DFT results

With r²SCAN+rVV10, we obtain for elpasolite Cs₂NaScBr₆ a volume of the conventional unit cell (Z = 4) of 1323 Å³. With r²SCAN, we obtain for monoclinic Y₄In₂Se₇ (P2₁/m) a volume of the conventional unit cell (26 atoms) of 751.1 Å³ and a volume per atom of 28.89 Å³. Calculations on trigonal silver gallium oxide (P3m1) with SevenNet-0 (machine-learned potential) yield a volume of the conventional unit cell of 56.87 Å³ and a number of atoms in the cell of 4. With r²SCAN+U+rVV10, we obtain for trigonal LiMnRuCl₆ (P312) a volume of the conventional unit cell of 188.3 Å³ and a number of atoms in the cell of 9. With SevenNet-0 (machine-learned potential), we obtain for monoclinic ordered NiGe₀.₅Si₀.₅ (P2₁/m) a volume of the conventional unit cell (8 atoms) of 103.2 Å³. With PBEsol, we obtain for orthorhombic MnCr₃Ga₂ (Amm2) a volume of the conventional unit cell (12 atoms) of 142.4 Å³. With r²SCAN, we obtain for Sr3WCr2MnCu2 (P-3m1) a volume of the conventional unit cell of 1433 Å³, a number of atoms in the cell of 54 and a volume per atom of 26.53 Å³. With r²SCAN, we obtain for hexagonal Er₆MnBi₂ (P6̄2m) a volume of the conventional unit cell of 249.8 Å³ and a number of formula units Z of 1.